Computed values

We ran r2SCAN with HSE06 band edges on a S vacancy (V_S) in monoclinic Ag4CdSi2S7 [No. 9] (crystallographic site 4a located at 0.43, 0.28, 0.94) (remark: further charges may be stable) and found that its zero phonon line (hole capture at charge -1) is 1.89 eV, its relaxation energy (hole capture at charge -1) is 0.36 eV, its mean phonon energy (hole capture at charge -1) is 26 meV, its classical barrier to nonradiative capture (hole capture at charge -1) is 1.63 eV, its emission peak if radiative (hole capture at charge -1) is 1.53 eV and its emission width at 300 K (hole capture at charge -1) is 0.33 eV. We ran PBE0+SOC on InAl7As5Bi3 [R3m] (on the lattice of InAl7As5Sb3) and found that its theoretical band gap is 0.63 eV.